[PBEsol] Cs2O6BrCl (Cm): cell volume = 389.7 Å³, number of formula units Z = 2
[PW91] Mg4SeTe3 (P3m1): cell volume V = 263.4 Å³, number of atoms in the cell = 8
[r2SCAN+rVV10] monoclinic Na3YCl6 (P21/c): cell volume V (Z = 2) = 486.4 Å³
[PBEsol] TiCo4Cu (F-43m): cell volume V = 275.3 Å³, number of formula units Z = 4
[r2SCAN] Ca2IrCdC (P4/mmm): unit cell volume (5 atoms) = 102.4 Å³, volume per atom = 20.49 Å³
[PET-OMat-S (machine-learned potential)] BaCaAs12 (Pm): cell volume V = 356.1 Å³, number of atoms in the cell = 14
[PBE] CsCl-type CsBr (Pm-3m): unit cell volume (Z = 1) = 84.60 Å³, volume per atom = 42.30 Å³
[PET-OMat-S (machine-learned potential)] Pt3Si (I4/mcm): unit cell volume = 240.1 Å³, number of atoms in the cell = 16
[r2SCAN] TiPdGe (Pnma): cell volume = 185.6 Å³, number of atoms in the cell = 12
[MACE-MPA-0 (machine-learned potential)] FeCo4Pt5 (Pmmm): cell volume V = 136.5 Å³, number of atoms in the cell = 10, volume per atom = 13.65 Å³
[PET-MAD-S 1.6 (machine-learned potential)] MgZnCl4 (I-4): cell volume V = 332.2 Å³, number of formula units Z = 2
[PBE] GeSi2N4 (P2_1/m): cell volume = 159.6 Å³, number of atoms in the cell = 14
[r2SCAN+D3(BJ)] ZrTiMo2S8 (P-6m2): volume of the unit cell = 230.7 Å³, number of formula units Z = 1
[PET-OMat-S (machine-learned potential)] Sn3GeSi6 (R3m): unit cell volume (hexagonal axes) = 751.6 Å³, number of formula units Z = 3
[r2SCAN] V5Pt (Cmmm): volume of the conventional unit cell (12 atoms) = 160.9 Å³
[TPSS] B1 PbS: unit cell volume = 212.9 Å³, number of atoms in the cell = 8